Calculated properties

Compound & Symmetry & Case & Theory & Remark & Result \\
\hline
MgZr4O9 & C2/m & holes & HSE06+SOC & The holes are so heavy that they may hop rather than move in bands, which the calculation assumes & maximum power factor per unit relaxation time (PF/τ) at 300 K 1.6 ×10¹⁰ W/(m K² s); maximum power factor per unit relaxation time (PF/τ) at 600 K 2.0 ×10¹⁰ W/(m K² s) \\
CaBi6O4(PO4)4 & #2 & electrons as charge carriers & HSE06+SOC & - & maximum power factor per unit relaxation time (PF/τ) at 300 K 9.7 ×10¹⁰ W/(m K² s); maximum power factor per unit relaxation time (PF/τ) at 600 K 13 ×10¹⁰ W/(m K² s); maximum power factor per unit relaxation time (PF/τ) at 900 K 13 ×10¹⁰ W/(m K² s) \\
AlB2-type HfB2 & #191 & electrons as charge carriers & HSE06+SOC & - & maximum power factor per unit relaxation time (PF/τ) at 300 K 4.9 ×10¹⁰ W/(m K² s); maximum power factor per unit relaxation time (PF/τ) at 600 K 19 ×10¹⁰ W/(m K² s); maximum power factor per unit relaxation time (PF/τ) at 900 K 42 ×10¹⁰ W/(m K² s) \\
SmAsO4 & #141 & electrons as charge carriers & HSE06 hybrid DFT & - & max. power factor/τ (Seebeck magnitude ≥ 100 μV/K, T = 900 K) 14 ×10¹⁰ W/(m K² s) \\
ScV3O9 & #15 & electrons as charge carriers & HSE06+SOC & - & maximum power factor per unit relaxation time (PF/τ) at 300 K 4.8 ×10¹⁰ W/(m K² s); maximum power factor per unit relaxation time (PF/τ) at 600 K 8.9 ×10¹⁰ W/(m K² s); maximum power factor per unit relaxation time (PF/τ) at 900 K 11 ×10¹⁰ W/(m K² s) \\
BaAu2SnSe3S & #1 & electrons as charge carriers & r2SCAN+SOC & The undoped crystal's own electrons and holes change the coefficient by 10 μV/K or more up to 10¹⁸ per cm³ at 900 K, and the second set's often at heavier doping and lower temperature too. Those values hang on the gap, and on giving electrons and holes the same relaxation time. r2SCAN usually makes a gap too narrow. HSE06 gives these bands a gap of 1.29 eV & maximum power factor per unit relaxation time (PF/τ) at 300 K 9.2 ×10¹⁰ W/(m K² s); maximum power factor per unit relaxation time (PF/τ) at 600 K 19 ×10¹⁰ W/(m K² s); maximum power factor per unit relaxation time (PF/τ) at 900 K 24 ×10¹⁰ W/(m K² s) \\
Li2Ga2GeS6 & #43 & mobile holes (h⁺) & r2SCAN+SOC & - & max. power factor/τ (Seebeck magnitude ≥ 100 μV/K, T = 300 K) 5.7 ×10¹⁰ W/(m K² s) \\
Mg2OsH6 & Fm-3m & holes & HSE06+SOC & The holes are so heavy that they may hop rather than move in bands, which the calculation assumes & maximum power factor per unit relaxation time (PF/τ) at 300 K 22 ×10¹⁰ W/(m K² s); maximum power factor per unit relaxation time (PF/τ) at 600 K 33 ×10¹⁰ W/(m K² s); maximum power factor per unit relaxation time (PF/τ) at 900 K 37 ×10¹⁰ W/(m K² s) \\